DFT results

With HSE06, we obtain for the $\mathrm{Sb_{Ge}}$ defect in trirutile-type Li$_2$GeF$_6$ a (+1/0) defect level above the top of the valence band of 5.51 eV, a (+1/0) defect level below the bottom of the conduction band of 3.30 eV, a (0/-1) defect level above the top of the valence band of 5.71 eV and a (0/-1) defect level below the bottom of the conduction band of 3.10 eV. With HSE06, we obtain for the $\mathrm{Se_{Sb}}$ defect in hexagonal Rb$_3$Sb a (+1/0) defect level above the top of the valence band of 0.63 eV and a (+1/0) defect level below the bottom of the conduction band of 0.02 eV. With r2SCAN+rVV10 with HSE06 band edges, we obtain for Li on Sr's site in rock-salt SrSe (space group Fm-3m) (remark: further charges may be stable) a (0/-1) defect level above the top of the valence band of 0.50 eV and a (0/-1) defect level below the bottom of the conduction band of 2.57 eV. Calculations on the $\mathrm{H_{i}}$ defect in rhombohedral BiInSe$_3$ (space group R3m) with DD-RSH-CAM yield a (+1/0) defect level above the top of the valence band of 1.24 eV and a (+1/0) defect level below the bottom of the conduction band of 0.00 eV. With r2SCAN with HSE06 band edges, we obtain for the $\mathrm{Tm_{Ca}}$ defect in tetragonal Ba$_2$CaWO$_6$ (space group I4/m) (remark: further charges may be stable; 4f levels left out) a (+1/0) defect level above the top of the valence band of 3.97 eV and a (+1/0) defect level below the bottom of the conduction band of 0.36 eV. With r2SCAN with HSE06 band edges, we obtain for N on O's site in Ca5ZnO6 (space group C2/m) (site 8j at 0.24 0.34 0.75) (remark: further charges may be stable) a (0/-1) defect level above the top of the valence band of 2.20 eV and a (0/-1) defect level below the bottom of the conduction band of 2.94 eV. With r2SCAN with HSE06 band edges, we obtain for the $\mathrm{In_{N}}$ defect in orthorhombic Mg$_2$InPN$_4$ (space group Pmn2$_1$) (at (0.21, 0.82, 0.1) on the 4b Wyckoff position) (remark: further charges may be stable) a (+2/+1) defect level above the top of the valence band of 2.31 eV, a (+2/+1) defect level below the bottom of the conduction band of 0.91 eV, a (+1/0) defect level above the top of the valence band of 2.39 eV, a (+1/0) defect level below the bottom of the conduction band of 0.82 eV, a (0/-1) defect level above the top of the valence band of 3.10 eV and a (0/-1) defect level below the bottom of the conduction band of 0.12 eV. With DD-RSH-CAM, we obtain for Mg on Sr's site in SrMg3TiN4 (space group I41/a) a (+1/0) defect level above the top of the valence band of 0.59 eV, a (+1/0) defect level below the bottom of the conduction band of 3.48 eV, a (0/-1) defect level above the top of the valence band of 3.70 eV, a (0/-1) defect level below the bottom of the conduction band of 0.37 eV, a (-1/-2) defect level above the top of the valence band of 3.93 eV and a (-1/-2) defect level below the bottom of the conduction band of 0.14 eV. Calculations on the $\mathrm{S_{O}}$ defect in orthorhombic Pd(IO$_3$)$_2$ (space group Pbca) (Wyckoff position 8c at (0.12, 0.68, 0.61)) with HSE06 yield a (+1/0) defect level above the top of the valence band of 0.60 eV and a (+1/0) defect level below the bottom of the conduction band of 2.26 eV. Calculations on Ba vacancy in hexagonal BaTiO3 (space group P63/mmc) (site 4f at 1/3 2/3 0.1) with HSE06 (remark: The perfect crystal gains by a distortion that a defect or a carrier set off in another calculation, so it is probably unstable at 0 K, and these numbers are for the undistorted form) yield a (+2/-2) defect level above the top of the valence band of 1.12 eV and a (+2/-2) defect level below the bottom of the conduction band of 2.20 eV. With r2SCAN+rVV10 with HSE06 band edges, we obtain for F on Se's site in Ba2InSbSe5 (space group Cmc21) (site 4a at 0 0.28 0.03) (remark: By its imaginary polar vibration the perfect crystal would distort at 0 K, and these numbers are for the undistorted form) a (+1/0) defect level above the top of the valence band of 1.24 eV, a (+1/0) defect level below the bottom of the conduction band of 0.24 eV, a (0/-1) defect level above the top of the valence band of 1.26 eV and a (0/-1) defect level below the bottom of the conduction band of 0.21 eV. Calculations on the $\mathrm{P_{Si}}$-$\mathrm{Hf_{Si}}$ complex in beta-Si$_3$N$_4$ (space group P6$_3$/m) with PBE0 yield a (+1/-1) defect level above the top of the valence band of 4.08 eV and a (-1/-3) defect level above the top of the valence band of 5.06 eV. With HSE06, we obtain for the $\mathrm{N_{Ge}}$ defect in tetragonal Ga$_2$GeSe (space group I-42d) (remark: further charges may be stable) a (+1/-1) defect level above the top of the valence band of 1.10 eV and a (+1/-1) defect level below the bottom of the conduction band of 0.10 eV. With HSE06, we obtain for the $\mathrm{V_{S}}$ defect in tetragonal Zn$_3$BeS$_4$ (space group I-42m) a (+2/0) defect level above the top of the valence band of 1.57 eV, a (+2/0) defect level below the bottom of the conduction band of 2.43 eV, a (0/-2) defect level above the top of the valence band of 3.47 eV and a (0/-2) defect level below the bottom of the conduction band of 0.53 eV. With HSE06, we obtain for the $\mathrm{V_{Se}}$ defect in monoclinic Ag$_2$InGaTe$_2$Se$_2$ (space group C2) (remark: further charges may be stable) a (+2/0) defect level above the top of the valence band of 0.41 eV and a (+2/0) defect level below the bottom of the conduction band of 0.74 eV. With HSE06, we obtain for the $\mathrm{Hf_{Y}}$ defect in orthorhombic Y$_2$Se$_3$ (space group Fddd) (Wyckoff position 16g (0.12, 0.12, 0.04)) a (+1/0) defect level above the top of the valence band of 2.05 eV and a (+1/0) defect level below the bottom of the conduction band of 0.03 eV. Calculations on the $\mathrm{Sn_{In}}$ defect in orthorhombic Ca$_3$In$_2$As$_4$ (space group Pnnm) with DD-RSH-CAM yield a (+1/0) defect level above the top of the valence band of 0.95 eV and a (+1/0) defect level below the bottom of the conduction band of 0.00 eV. With HSE06, we obtain for the $\mathrm{Mg_{Ti}}$ defect in a-O$_{66.67}$Ti$_{33.33}$ (mean of the individual site values) (remark: this method failed its lab check; a learned potential made the glass) a (0/-1) defect level above the top of the valence band of 2.35 eV, a (0/-1) defect level below the bottom of the conduction band of 1.89 eV, a (-1/-2) defect level above the top of the valence band of 1.34 eV, a (-1/-2) defect level below the bottom of the conduction band of 2.90 eV, a (0/-2) defect level above the top of the valence band of 1.85 eV and a (0/-2) defect level below the bottom of the conduction band of 2.40 eV. Calculations on Eu on Sr's site in Sr2Sc2(B2O5)(BO3)2 (space group P-1) with HSE06 yield a (+1/0) defect level above the top of the valence band of 2.90 eV and a (+1/0) defect level below the bottom of the conduction band of 3.57 eV. With HSE06, we obtain for the $\mathrm{Se_{Ge}}$ defect in gamma-Sr$_2$GeSe$_4$ (remark: further charges may be stable) a (+2/0) defect level above the top of the valence band of 1.02 eV, a (+2/0) defect level below the bottom of the conduction band of 1.69 eV, a (0/-2) defect level above the top of the valence band of 1.83 eV and a (0/-2) defect level below the bottom of the conduction band of 0.87 eV. Calculations on the $\mathrm{Cu_{Cd}}$ defect in monoclinic CuCdGaS$_3$ (space group Cm) with r2SCAN with HSE06 band edges yield a (0/-1) defect level above the top of the valence band of 0.63 eV and a (0/-1) defect level below the bottom of the conduction band of 0.79 eV. Calculations on the $\mathrm{Cu_{Ga}}$-$\mathrm{As_{Ga}}$ complex in zinc-blende GaAs (space group F-43m) with HSE06 yield a (+1/0) defect level above the top of the valence band of 0.05 eV, a (+1/0) defect level below the bottom of the conduction band of 1.30 eV, a (0/-1) defect level above the top of the valence band of 1.04 eV and a (0/-1) defect level below the bottom of the conduction band of 0.31 eV. With DD-RSH-CAM, we obtain for the $\mathrm{V_{P}}$ defect in orthorhombic K$_2$LiAlP$_2$ (space group Ibam) (remark: further charges may be stable) a (0/-1) defect level above the top of the valence band of 2.85 eV and a (0/-1) defect level below the bottom of the conduction band of 0.26 eV. Calculations on the $\mathrm{F_{Se}}$ defect in cubic ordered CdTe$_{0.25}$Se$_{0.75}$ (space group P-43m) with HSE06 (remark: further charges may be stable) yield a (+1/0) defect level above the top of the valence band of 1.41 eV and a (+1/0) defect level below the bottom of the conduction band of 0.01 eV.